First-principles data

Crystal & Space group & Method & Result \\
\hline
Ti4AuAg & P4/mmm & r²SCAN & unit cell volume 102.2 Å³; number of formula units Z 1 \\
hexagonal Co9Ga6NdTm2 & No. 191 & GGA-PBE & unit cell volume (18 atoms) 267.7 Å³ \\
rhombohedral Mg3S4Zn & No. 166 & WC & unit cell volume (hexagonal axes) 418.2 Å³; number of formula units Z 3 \\
trigonal Cr2K2O7Pb2 & No. 147 & PBE+U & unit cell volume 245.4 Å³; number of atoms in the cell 13 \\
tetragonal As2BaCo6 & No. 123 & SevenNet-0 (machine-learned potential) & unit cell volume 140.1 Å³; number of formula units Z 1 \\
orthorhombic AsB5N4 & No. 44 & r²SCAN & unit cell volume 145.2 Å³; number of formula units Z 2; volume per atom 7.260 Å³ \\
rhombohedral MoO6W & No. 148 & r²SCAN+U & unit cell volume (hexagonal axes) 309.1 Å³; number of formula units Z 3 \\
ZrNH & P21/m & r²SCAN & unit cell volume 73.20 Å³; number of formula units Z 2; volume per atom 12.20 Å³ \\
hexagonal Be3Ni2Ti & No. 191 & r²SCAN & unit cell volume 61.80 Å³; number of formula units Z 1 \\
orthorhombic InN5Sc4 & No. 71 & r²SCAN & unit cell volume 234.4 Å³; number of formula units Z 2; volume per atom 11.72 Å³ \\
orthorhombic Au3Ba4Zn & No. 25 & r²SCAN & unit cell volume (Z = 1) 274.0 Å³ \\
rhombohedral zinc iodide (ZnI2) & No. 166 & MACE-MPA-0+D3(BJ) (machine-learned potential) & unit cell volume (hexagonal axes) 556.4 Å³; number of formula units Z 6 \\